Calculated properties

At the r2SCAN meta-GGA level, vanadium dioxide in No. 60 shows a unit cell volume of 116.5 Å³, a number of atoms in the cell of 12 and a volume per atom of 9.710 Å³.
At the r2SCAN meta-GGA level, TaNbC2 in No. 227 shows a unit cell volume (64 atoms) of 715.5 Å³ and a volume per atom of 11.18 Å³.